## B2Co2Pr [I4/mmm, #139]
r2SCAN meta-GGA results
hull distance: 0.0 meV atom⁻¹
DOS at E_F: 0.38 per eV per atom
Sommerfeld parameter γ from the bare DOS at E_F: 4.45 mJ/(mol K²)
ρ: 7.23 g/cm^3

## Fe6GeZn [P-6m2, #187]
r2SCAN meta-GGA results
hull distance: 45 meV atom⁻¹
E_coh: 4.18 eV/atom
DOS at E_F: 0.53 per eV per atom
Sommerfeld parameter γ from the bare DOS at E_F: 9.92 mJ/(mol K²)
ρ: 8.06 g/cm^3

## YRhSi2 [Cmcm]
r2SCAN meta-GGA results
hull distance: 30 meV atom⁻¹
E_coh: 5.71 eV/atom
DOS at E_F: 0.43 per eV per atom
Sommerfeld parameter γ from the bare DOS at E_F: 4.00 mJ/(mol K²)
ρ: 5.83 g/cm^3

## AlPd4SnY2 [P-3m1, #164]
r2SCAN meta-GGA results
hull distance: 43 meV atom⁻¹
E_coh: 4.86 eV/atom
DOS at E_F: 0.57 per eV per atom
Sommerfeld parameter γ from the bare DOS at E_F: 10.80 mJ/(mol K²)
ρ: 7.98 g/cm^3
formation energy per atom including spin-orbit coupling: -0.921 eV/atom

## Fe3In16Sc4 [P4/mmm, #123]
r2SCAN meta-GGA results
hull distance: 110 meV atom⁻¹
E_coh: 3.15 eV/atom
DOS at E_F: 0.43 per eV per atom
Sommerfeld parameter γ from the bare DOS at E_F: 23.5 mJ/(mol K²)
ρ: 7.19 g/cm^3

## BaCo2Ga2 [Fddd, #70]
r2SCAN meta-GGA results
hull distance: 248 meV atom⁻¹
E_coh: 3.53 eV/atom
DOS at E_F: 0.20 per eV per atom
Sommerfeld parameter γ from the bare DOS at E_F: 2.30 mJ/(mol K²)
ρ: 6.51 g/cm^3

## MoSn3Ti12 [Pmmm, #47]
r2SCAN meta-GGA results
hull distance: 27 meV atom⁻¹
E_coh: 4.72 eV/atom
DOS at E_F: 0.72 per eV per atom
Sommerfeld parameter γ from the bare DOS at E_F: 27.2 mJ/(mol K²)
ρ: 6.01 g/cm^3
formation energy per atom including spin-orbit coupling: -0.248 eV/atom

## Ca2Rh5ZnSi2 [P4/mbm]
r2SCAN meta-GGA results
hull distance: 17 meV atom⁻¹
E_coh: 4.99 eV/atom
DOS at E_F: 0.35 per eV per atom
Sommerfeld parameter γ from the bare DOS at E_F: 8.2 mJ/(mol K²)
ρ: 7.56 g/cm^3

## C3Hf2S3Zr4 [C2/c, #15]
r2SCAN meta-GGA results
hull distance: 1 meV atom⁻¹
E_coh: 7.13 eV/atom
DOS at E_F: 0.16 per eV per atom
Sommerfeld parameter γ from the bare DOS at E_F: 4.7 mJ/(mol K²)
ρ: 7.73 g/cm^3
formation energy per atom including spin-orbit coupling: -1.531 eV/atom

## Ba8Pt3Si43 [R32, #155]
r2SCAN meta-GGA results
hull distance: 0.0 meV atom⁻¹
E_coh: 4.65 eV/atom
DOS at E_F: 0.23 per eV per atom
Sommerfeld parameter γ from the bare DOS at E_F: 28.6 mJ/(mol K²)
ρ: 4.29 g/cm^3
formation energy per atom including spin-orbit coupling: -0.314 eV/atom

## AlCa5 [Pnma, #62]
r2SCAN meta-GGA results
hull distance: 39 meV atom⁻¹
E_coh: 2.41 eV/atom
DOS at E_F: 0.66 per eV per atom
Sommerfeld parameter γ from the bare DOS at E_F: 9.36 mJ/(mol K²)
ρ: 1.64 g/cm^3

## Bi2Pd9Sb [P4/mmm, #123]
r2SCAN meta-GGA results
hull distance: 46 meV atom⁻¹
E_coh: 3.92 eV/atom
DOS at E_F: 0.94 per eV per atom
Sommerfeld parameter γ from the bare DOS at E_F: 26.5 mJ/(mol K²)
ρ: 12.23 g/cm^3
formation energy per atom including spin-orbit coupling: -0.221 eV/atom

## Sc11Mg9Pt4 [Cmmm]
r2SCAN meta-GGA results
hull distance: 12 meV atom⁻¹
E_coh: 3.96 eV/atom
DOS at E_F: 0.91 per eV per atom
Sommerfeld parameter γ from the bare DOS at E_F: 51.1 mJ/(mol K²)
ρ: 4.81 g/cm^3
formation energy per atom including spin-orbit coupling: -0.525 eV/atom

## Au7Cu2 [P-62m, #189]
r2SCAN meta-GGA results
hull distance: 45 meV atom⁻¹
E_coh: 3.51 eV/atom
DOS at E_F: 0.26 per eV per atom
Sommerfeld parameter γ from the bare DOS at E_F: 5.58 mJ/(mol K²)
ρ: 16.91 g/cm^3
formation energy per atom including spin-orbit coupling: 0.008 eV/atom

## GeSb2Zr6 [P-62m, #189]
r2SCAN meta-GGA results
hull distance: 0.0 meV atom⁻¹
E_coh: 5.59 eV/atom
DOS at E_F: 0.30 per eV per atom
Sommerfeld parameter γ from the bare DOS at E_F: 6.30 mJ/(mol K²)
ρ: 7.27 g/cm^3
formation energy per atom including spin-orbit coupling: -0.799 eV/atom

## NiRhZnZr [I-4m2, #119]
r2SCAN meta-GGA results
hull distance: 52 meV atom⁻¹
E_coh: 4.90 eV/atom
DOS at E_F: 0.34 per eV per atom
Sommerfeld parameter γ from the bare DOS at E_F: 3.20 mJ/(mol K²)
ρ: 9.01 g/cm^3

## Ga2Ir2LaY [P-3m1, #164]
r2SCAN meta-GGA results
hull distance: 38 meV atom⁻¹
E_coh: 5.52 eV/atom
DOS at E_F: 0.56 per eV per atom
Sommerfeld parameter γ from the bare DOS at E_F: 7.86 mJ/(mol K²)
ρ: 9.94 g/cm^3
formation energy per atom including spin-orbit coupling: -0.853 eV/atom

## Br5CSc4 [C2/m, #12]
r²SCAN+rVV10 results
hull distance: 0.0 meV atom⁻¹
E_coh: 4.82 eV/atom
DOS at E_F: 0.44 per eV per atom
Sommerfeld parameter γ from the bare DOS at E_F: 10.4 mJ/(mol K²)
ρ: 4.43 g/cm^3

## B2MoSc [Pmc2_1, #26]
r2SCAN meta-GGA results
hull distance: 62 meV atom⁻¹
E_coh: 6.13 eV/atom
DOS at E_F: 0.35 per eV per atom
Sommerfeld parameter γ from the bare DOS at E_F: 3.28 mJ/(mol K²)
ρ: 5.89 g/cm^3

## AgPd7Pt4 [P-3m1, #164]
r2SCAN meta-GGA results
hull distance: 16 meV atom⁻¹
E_coh: 4.55 eV/atom
DOS at E_F: 1.46 per eV per atom
Sommerfeld parameter γ from the bare DOS at E_F: 41.3 mJ/(mol K²)
ρ: 14.87 g/cm^3
formation energy per atom including spin-orbit coupling: -0.032 eV/atom

## In6Sn2Sr [P-3m1, #164]
r2SCAN meta-GGA results
hull distance: 58 meV atom⁻¹
E_coh: 2.70 eV/atom
DOS at E_F: 0.35 per eV per atom
Sommerfeld parameter γ from the bare DOS at E_F: 7.47 mJ/(mol K²)
ρ: 6.76 g/cm^3
formation energy per atom including spin-orbit coupling: -0.174 eV/atom

## Au4Ba2GaIn2 [I4/mmm, #139]
r2SCAN meta-GGA results
hull distance: 122 meV atom⁻¹
E_coh: 3.38 eV/atom
DOS at E_F: 0.43 per eV per atom
Sommerfeld parameter γ from the bare DOS at E_F: 9.18 mJ/(mol K²)
ρ: 9.64 g/cm^3
formation energy per atom including spin-orbit coupling: -0.543 eV/atom

## Rb2NaGeAs2 [Ibam]
r²SCAN+rVV10 results
hull distance: 56 meV atom⁻¹
E_coh: 2.62 eV/atom
DOS at E_F: 0.24 per eV per atom
Sommerfeld parameter γ from the bare DOS at E_F: 3.48 mJ/(mol K²)
ρ: 3.92 g/cm^3

## MoNb3W4 [P4/mmm, #123]
r2SCAN meta-GGA results
hull distance: 35 meV atom⁻¹
E_coh: 7.14 eV/atom
DOS at E_F: 0.47 per eV per atom
Sommerfeld parameter γ from the bare DOS at E_F: 8.80 mJ/(mol K²)
ρ: 13.93 g/cm^3
formation energy per atom including spin-orbit coupling: -0.033 eV/atom